Within r²SCAN with HSE06 band edges, K vacancy in K3ErSi3O8(OH)2 (space group Pnma) (site 8d at 0.14 0.02 0.41) (remark: further charges may be stable; 4f levels left out) is found to have an E(0/-) - E_VBM of 1.73 eV and an E_CBM - E(0/-) of 4.81 eV. N on O's site in Bi3InMo2O12 (space group C2/c) (site 8f at 0.09 0.48 0.09) was studied in DD-RSH-CAM, where its E(3+/2+) - E_VBM equals 1.39 eV and its E_CBM - E(3+/2+) equals 3.32 eV.